Simulation summary

With r2SCAN meta-GGA, we obtain for tetragonal Li<sub>6</sub>ZnO<sub>4</sub> (lithium zinc oxide) [P4<sub>2</sub>/nmc, no. 137] an average volume per atom of 8.9 Å³/atom. With r²SCAN+U, we obtain for ScWO4 [Cmmm] an average volume per atom of 11.7 Å³/atom. Calculations on NiPt9Ga2 [P4/mmm] with r2SCAN meta-GGA yield a total DOS at the Fermi energy calculated with SOC of 0.88 per eV per atom. With r²SCAN+rVV10, we obtain for orthorhombic Tl<sub>2</sub>TiO<sub>3</sub> (thallium titanium oxide) [Pnma, no. 62] a D<sub>calc</sub> of 7.50 g/cm^3, a formation energy ΔE<sub>cp</sub> relative to the most competing phases of -33 meV per atom and a cohesive energy E<sub>c</sub> of 5.12 eV atom⁻¹. With r²SCAN with spin–orbit coupling, we obtain for electron transport in orthorhombic LaCa<sub>3</sub>P<sub>2</sub>N [Immm, no. 71] (remark: The undoped crystal's own electrons and holes change the coefficient by 10 μV/K or more up to 10¹⁸ per cm³ at 900 K, and the second set's often at heavier doping and lower temperature too. Those values hang on the gap, and on giving electrons and holes the same relaxation time. r2SCAN usually makes a gap too narrow. HSE06 gives these bands a gap of 1.41 eV) an absolute Seebeck coefficient S(T = 300 K) at doping level N = 1e+18 cm⁻³ of -392 μV K⁻¹, an absolute Seebeck coefficient S(T = 300 K) at doping level N = 1e+19 cm⁻³ of -204 μV K⁻¹, an absolute Seebeck coefficient S(T = 300 K) at doping level N = 1e+20 cm⁻³ of -67 μV K⁻¹ and an absolute Seebeck coefficient S(T = 300 K) at doping level N = 1e+21 cm⁻³ of -28 μV K⁻¹. Calculations on orthorhombic K<sub>2</sub>NaAlP<sub>2</sub> (potassium sodium aluminum phosphide) [Ibam, no. 72] with r²SCAN+rVV10 yield a square root of the a-axis mean-square displacement of K at 298 K of 0.152 Å, a root mean square displacement (RMSD) of K along the crystallographic b axis at 298 K of 0.135 Å, an rms displacement of K along c at 298 K of 0.145 Å, a square root of the a-axis mean-square displacement of Na at 298 K of 0.112 Å, a root mean square displacement (RMSD) of Na along the crystallographic b axis at 298 K of 0.146 Å and an rms displacement of Na along c at 298 K of 0.116 Å. With r2SCAN meta-GGA, we obtain for La3AlO6 [Cmc21] a formation energy from the elements of -3.63 eV atom⁻¹. With r2SCAN meta-GGA, we obtain for wurtz-kesterite SnZnLi<sub>2</sub>S<sub>4</sub> (remark: no self-trapped carrier was found) a hole self-trapping energy of 0.00 eV. With r2SCAN meta-GGA, we obtain for Ti2Nb8Rh [C2/m] a plasma frequency ω<sub>p</sub> of 3.99 eV, an rms band velocity at the Fermi level of 2.82 ×10⁵ m/s, a resistivity–mean free path product (ρλ) of 9.48 ×10⁻¹⁶ Ω m², a minimum plasma frequency of 3.76 eV, an ω<sub>p</sub>,max of 4.28 eV and a product of resistivity and electron mean free path along the most favourable axis of 8.52 ×10⁻¹⁶ Ω m². Calculations on monoclinic Y<sub>3</sub>Te<sub>2</sub>Se [C2/m, no. 12] with r²SCAN+rVV10 yield a stiffness matrix element C<sub>44</sub> of 55.4 GPa, a stiffness matrix element C<sub>55</sub> of 55.4 GPa, a stiffness matrix element C<sub>66</sub> of 33.0 GPa, a stiffness matrix element C<sub>15</sub> of -28.1 GPa, a stiffness matrix element C<sub>25</sub> of 28.3 GPa and a stiffness matrix element C<sub>35</sub> of 0.4 GPa. Calculations on monoclinic Ag<sub>3</sub>F<sub>8</sub> (silver fluoride) [P2<sub>1</sub>/c, no. 14] with r2SCAN meta-GGA yield a total magnetic moment per atom of 0.00 Bohr magnetons per atom. Calculations on trigonal BaFeRhO<sub>6</sub> (barium iron rhodium oxide) [P312, no. 149] (at 600 K) with r²SCAN+U yield a κ<sub>L</sub> along a in a single 100 nm grain of 3.1 W m⁻¹ K⁻¹, an intragranular κ<sub>lat</sub> along the b axis (grain size 100 nm) of 3.1 W m⁻¹ K⁻¹ and a phonon thermal conductivity in the c direction inside one 100 nm grain of 1.3 W m⁻¹ K⁻¹. With r2SCAN meta-GGA, we obtain for trigonal Ba<sub>3</sub>CaRu<sub>2</sub>O<sub>9</sub> (barium calcium ruthenium oxide) [P-3m1, no. 164] a formation energy from the elements of -2.38 eV atom⁻¹. Calculations on rhombohedral Ba<sub>2</sub>PtInO<sub>6</sub> (barium platinum indium oxide) [R-3m, no. 166] with r2SCAN meta-GGA yield a D<sub>calc</sub> of 7.64 g/cm^3. With HSE06 with spin–orbit coupling, we obtain for monoclinic Ag<sub>2</sub>BaSiTe<sub>2</sub>Se<sub>2</sub> [C2, no. 5] an undoped Seebeck coefficient α at 600 K (scattering rate ∝ DOS) of 168 μV K⁻¹ and an undoped Seebeck coefficient α at 900 K (scattering rate ∝ DOS) of 130 μV K⁻¹. Calculations on trigonal Al<sub>4</sub>NP<sub>2</sub>Sb [P3m1, no. 156] (on the lattice of Ga4NP2Sb) with DFT (PBEsol) yield a lowest optical-branch frequency at the BZ center (negative for an imaginary mode) of 45.21 cm⁻¹. With r2SCAN meta-GGA, we obtain for tetragonal LaScCo<sub>4</sub>B<sub>4</sub> (lanthanum scandium cobalt boride) [P4/mmm, no. 123] an average volume per atom of 11.6 Å³/atom. Calculations on tetragonal Ag<sub>4</sub>TeO<sub>5</sub> [I4/m, no. 87] with r²SCAN with spin–orbit coupling (remark: The undoped crystal's own electrons and holes change the coefficient by 10 μV/K or more up to 10¹⁹ per cm³ at 300 K, up to 10²¹ at 600 K and up to 10²¹ at 900 K, and the second set's often at heavier doping and lower temperature too. Those values, of which some even have their sign reversed, hang on the gap, and on giving electrons and holes the same relaxation time. r2SCAN usually makes a gap too narrow. HSE06 gives these bands a gap of 0.86 eV) yield an a-axis electrical conductivity per relaxation time σ/τ of the undoped material at room temperature of 0.15 ×10¹⁸ per Ω m s, an a-axis electrical conductivity per relaxation time σ/τ of the undoped material at 600 K of 1.5 ×10¹⁸ per Ω m s, an a-axis electrical conductivity per relaxation time σ/τ of the undoped material at 900 K of 4.2 ×10¹⁸ per Ω m s, a σ<sub>cc</sub>/τ at zero doping and T = 300 K of 0.45 ×10¹⁸ per Ω m s, a σ<sub>cc</sub>/τ at zero doping and T = 600 K of 3.3 ×10¹⁸ per Ω m s and a σ<sub>cc</sub>/τ at zero doping and T = 900 K of 7.3 ×10¹⁸ per Ω m s. Calculations on ZrCuSiAs-type LaZnAsO [P4/nmm] with r²SCAN with spin–orbit coupling (remark: The undoped crystal's own electrons and holes change the coefficient by 10 μV/K or more up to 10¹⁸ per cm³ at 900 K, and the second set's often at heavier doping and lower temperature too. Those values hang on the gap, and on giving electrons and holes the same relaxation time. r2SCAN usually makes a gap too narrow. HSE06 gives these bands a gap of 1.21 eV) yield an undoped Seebeck coefficient α at 600 K (scattering rate ∝ DOS) of -591 μV K⁻¹ and an undoped Seebeck coefficient α at 900 K (scattering rate ∝ DOS) of -426 μV K⁻¹. Calculations on an In interstitial (In<sub>i</sub>) in brownmillerite In<sub>2</sub>Sr<sub>2</sub>O<sub>5</sub> [Ima2, no. 46] (in the growth that favours it most) with r²SCAN with HSE06 band edges yield a formation energy at the VBM for charge state +3 of -2.49 eV, a formation energy at the VBM for charge state +1 of 0.88 eV and a formation energy at the VBM for charge state 0 of 3.16 eV. Calculations on the (001) surface of Y5Mg4Pd [P4/mmm] (ending in Y over Pd) with r2SCAN meta-GGA yield a work function of 3.03 eV. Calculations on SrHfO<sub>3</sub> (001) covered by Bi (0001) with r²SCAN+rVV10 (remark: this method failed a lab check: a work of adhesion's change between two substrates) yield a work of separation W<sub>sep</sub> of 0.42 J m⁻², a work of adhesion (capped at twice the metal surface energy) of 0.42 J m⁻² and a θ<sub>c</sub> of 70 °. With r2SCAN meta-GGA, we obtain for monoclinic Fe-Al compound Fe<sub>4</sub>Al<sub>13</sub> [C2/m, no. 12] a largest spin magnetic moment in an atom-centered sphere of 1.24 Bohr magnetons. Calculations on monoclinic Ag<sub>3</sub>As<sub>2</sub>O<sub>8</sub> [P2<sub>1</sub>/c, no. 14] with r2SCAN meta-GGA yield a B<sub>0</sub> of 74 GPa. With r²SCAN with HSE06 band edges, we obtain for S-site F (F<sub>S</sub>) in monoclinic Ga<sub>2</sub>Ag<sub>2</sub>TeS<sub>3</sub> [C2, no. 5] (site 4c at 0.25 0.71 0.7) an E(−/+) - E<sub>VBM</sub> of 1.52 eV and an E<sub>CBM</sub> - E(−/+) of 0.40 eV. Calculations on cubic ScKCs<sub>2</sub>At<sub>6</sub> [Fm-3m, no. 225] with r²SCAN shifted to the HSE06 gap with spin–orbit coupling yield a static index of refraction (electronic only) of 2.03, an optical permittivity ε<sub>opt</sub> of 4.11, a real part of the complex refractive index at 589 nm of 2.19, a direct absorption onset at α = 1 μm⁻¹ of 2.66 eV, a calculated onset–gap separation (E<sub>onset</sub> − E<sub>gap</sub>) of 0.02 eV and a direct absorption onset at α = 10 μm⁻¹ of 2.87 eV. With DFT (PBEsol), we obtain for the (010) face of orthorhombic Hf-Pt-Pd compound HfPt<sub>3</sub>Pd<sub>4</sub> [Immm, no. 71] (4.0 Å film) a surface energy of 2.15 J m⁻². With r²SCAN+rVV10, we obtain for monoclinic Sn<sub>2</sub>Cd<sub>2</sub>As<sub>3</sub>P [C2, no. 5] (at 600 K) a κ<sub>L</sub> along a in a single 100 nm grain of 1.9 W m⁻¹ K⁻¹, an intragranular κ<sub>lat</sub> along the b axis (grain size 100 nm) of 1.9 W m⁻¹ K⁻¹ and a phonon thermal conductivity in the c direction inside one 100 nm grain of 1.8 W m⁻¹ K⁻¹. Calculations on hexagonal HfTaB<sub>4</sub> (hafnium tantalum boride) [P6/mmm, no. 191] with r2SCAN meta-GGA yield a B<sub>0</sub> of 286 GPa. With r²SCAN+U, we obtain for triclinic NiFe<sub>2</sub>TaO<sub>6</sub> (nickel iron tantalum oxide) [P1, no. 1] a total magnetic moment per atom of 0.70 Bohr magnetons per atom. Calculations on ScTi2InN [P4/mmm] with r2SCAN meta-GGA yield a plasma frequency ω<sub>p</sub> of 2.47 eV, an rms band velocity at the Fermi level of 2.64 ×10⁵ m/s, a resistivity–mean free path product (ρλ) of 23.1 ×10⁻¹⁶ Ω m², a minimum plasma frequency of 2.39 eV, an ω<sub>p</sub>,max of 2.50 eV and a product of resistivity and electron mean free path along the most favourable axis of 22.9 ×10⁻¹⁶ Ω m². With r²SCAN+rVV10 with HSE06 band edges, we obtain for Pm-3m RbCaF3(100) on Fm-3m SnF3(100) a valence-band edge of RbCaF<sub>3</sub> above that of SnF<sub>3</sub> of -3.20 eV and a conduction-band edge of RbCaF<sub>3</sub> above that of SnF<sub>3</sub> of 1.55 eV.